| Compound | Space group | Theory | Result |
|---|---|---|---|
| C₁₅H₁₄ON₂ | P1̄ | r²SCAN+D4 | modulus of rigidity 5 GPa; modulus of elasticity 13 GPa |
| inverse Heusler Mn₂CoSi | F4̄3m | r²SCAN | modulus of rigidity 116 GPa; modulus of elasticity 283 GPa |
| C₆H₄FeN₃O₄S | P1̄ | r²SCAN+rVV10 | modulus of rigidity 5.0 GPa; modulus of elasticity 13.2 GPa; Poisson's coefficient ν 0.32; mass density 2.01 g/cm^3; bulk modulus under hydrostatic loading 11.7 GPa; elastic anisotropy (universal index) 3.3 |
| HfTa₂Nb₃ intermetallic | P4/mmm | r²SCAN | modulus of rigidity 39.8 GPa; modulus of elasticity 110 GPa; Poisson's coefficient ν 0.39; mass density 12.1 g/cm^3; bulk modulus under hydrostatic loading 161 GPa; elastic anisotropy (universal index) 0.24 |
| LiMoSiO₄ | Pnma | r²SCAN+U | modulus of rigidity 70 GPa; modulus of elasticity 176 GPa |
| CaNiSc4O8 | R3m | r²SCAN+U | modulus of rigidity 49.7 GPa; modulus of elasticity 135 GPa; Poisson's coefficient ν 0.35; mass density 3.85 g/cm^3; bulk modulus under hydrostatic loading 153 GPa; elastic anisotropy (universal index) 0.94 |
| Ti₃Ni₂₀P₆ (titanium nickel phosphide) | R3m | r²SCAN | modulus of rigidity 75 GPa; modulus of elasticity 201 GPa |
| Gd2Ti2O5S2 | I4/mmm | r²SCAN | modulus of rigidity 66 GPa; modulus of elasticity 171 GPa |